We ran SG4 on RuPtRh₄Co₂Al₈ (P2/m, #10) and found that its conventional cell volume (Z = 1) is 205.1 Å³.

We ran r²SCAN+rVV10, at 300 K with vibrations on Ca₂N (R3̄m, #166) and found that its volume of the unit cell (hexagonal axes) is 215.7 Å³ and its number of formula units Z is 3.

When AgCuCl₆ (R3̄, #148) is calculated with DFT (r2SCAN), the conventional cell volume (hexagonal axes, Z = 3) is 536.6 Å³.

When TlBa2ReO6 (R-3) is calculated with DFT (r2SCAN), the cell volume V (hexagonal axes, Z = 3) is 508.2 Å³.

When Sr₂Sc₂O₅ (P4/mmm, #123) is calculated with B3LYP, the unit cell volume is 133.7 Å³ and the number of atoms in the cell is 9.

We ran DFT (r2SCAN) on LiBa₂Ag₄Al₅ (Amm2, #38) and found that its conventional cell volume (Z = 2) is 531.4 Å³ and its volume per atom is 22.14 Å³.

When Ti₂MnFeCo₄ (R3̄m, #166) is calculated with DFT (r2SCAN), the unit-cell volume (hexagonal axes) is 299.0 Å³ and the number of atoms in the cell is 24.

When In4AlP5 (I-4m2) is calculated with DFT (r2SCAN), the unit-cell volume is 491.4 Å³ and the number of atoms in the cell is 20.

We ran r²SCAN+rVV10 on hexagonal BN and found that its unit cell volume is 35.40 Å³ and its number of atoms in the cell is 4.

When Hf₃Ni₃Sb₄ (I4̄3d, #220) is calculated with HSE06+D3, the conventional cell volume is 700.4 Å³ and the number of formula units Z is 4.

When Sc₆Bi₂PS₃ (C2/m, #12) is calculated with PET-OMAD-S (machine-learned potential), the unit cell volume (Z = 2) is 483.2 Å³ and the volume per atom is 20.13 Å³.

When Ta₂Nb₄C₃ (P3m1, #156) is calculated with SevenNet-0 (machine-learned potential), the unit-cell volume (9 atoms) is 128.1 Å³.

When Mg₆HgS₇ (R3̄m, #166) is calculated with DFT-PBE, the volume of the conventional unit cell (hexagonal axes) is 773.7 Å³, the number of atoms in the cell is 42 and the volume per atom is 18.42 Å³.

When K₂NaVOF₅ (I4mm, #107) is calculated with r²SCAN+U, the unit cell volume (Z = 2) is 281.2 Å³.

We ran RPBE on MoGeSi (I4mm) and found that its cell volume is 89.17 Å³ and its number of atoms in the cell is 6.

We ran MACE-MPA-0 (machine-learned potential) on La3SbBi2 (P-3m1) and found that its conventional cell volume is 219.4 Å³ and its number of atoms in the cell is 6.

When MoW₂Se₃Te₃ (P3m1, #156) is calculated with rev-vdW-DF2, the unit-cell volume (9 atoms) is 207.5 Å³.

When PdCuZn₂ (P4/mmm, #123) is calculated with DFT-PBEsol, the conventional cell volume is 52.19 Å³ and the number of formula units Z is 1.

We ran GFN1-xTB (tight binding) on ordered In₀.₂Ga₀.₆Al₀.₂N (Cm, #8) and found that its unit-cell volume is 270.5 Å³ and its number of atoms in the cell is 20.

When TiTaCo₆ (P4/mmm, #123) is calculated with SCAN, the volume of the conventional unit cell (Z = 1) is 90.00 Å³.

When MnP-type WP is calculated with hybrid DFT (HSE06), the unit cell volume (8 atoms) is 114.7 Å³.

We ran Stillinger-Weber (force field) on hexagonal CdSe and found that its conventional cell volume is 110.7 Å³ and its number of atoms in the cell is 4.

We ran DFT (r2SCAN) on SrAc₂S₄ (I4̄2d, #122) and found that its unit cell volume is 737.5 Å³ and its number of atoms in the cell is 28.

We ran hybrid DFT (HSE06) on CsSnSb (P6₃mc, #186) and found that its cell volume is 249.7 Å³ and its number of atoms in the cell is 6.

We ran PET-OMat-S (machine-learned potential) on Ta₂Mo₈AlNi (P1̄, #2) and found that its unit cell volume is 189.3 Å³ and its number of formula units Z is 1.

We ran r²SCAN+rVV10 on NaGdGe₃₀Te₂₄Se₈ (R3m, #160) and found that its cell volume V (hexagonal axes) is 5117 Å³ and its number of atoms in the cell is 192.

We ran r²SCAN+D4 on BiAsO3 (P21/c) and found that its cell volume (Z = 4) is 302.2 Å³.

We ran HSE06+D3 on Al₄Se₃SCl₄ (P3m1, #156) and found that its unit cell volume is 311.7 Å³ and its number of formula units Z is 1.

We ran revTPSS on C15 ScAl2 (Fd-3m) and found that its unit cell volume is 428.4 Å³ and its number of formula units Z is 8.

We ran DFT (r2SCAN) on Sr₃Mn₂O₈ (R3̄m, #166) and found that its cell volume V (hexagonal axes) is 534.3 Å³ and its number of formula units Z is 3.

We ran SevenNet-0 (machine-learned potential) on ordered Cu₂Sn₀.₅Si₀.₅O₄ (P2/m, #10) and found that its unit cell volume is 156.8 Å³, its number of atoms in the cell is 14 and its volume per atom is 11.20 Å³.

When CaCuO2 (P4/mmm) is calculated with DFT (r2SCAN), the unit cell volume is 46.56 Å³ and the number of formula units Z is 1.